{"formula": "Ir3Ge2Te", "sg": "Pnma", "xc": "r²SCAN+rVV10", "unit cell volume (Z = 4) [Å³]": 403.7}
{"formula": "Se", "sg": "P3121", "xc": "DFT-PBEsol", "volume of the conventional unit cell (3 atoms) [Å³]": 71.99}